Simulation summary

[phonons alone in PBEsol, at 300 K] In3SnO6 (space group R-3): electron mean free path λ (300 K) = 22.5 nm